* (010) orthorhombic Sr₂Au₂Bi surface (space group Cmmm), terminated by half a plane of Bi, with Sr beneath: r2SCAN+rVV10 work function Φ 4.19 eV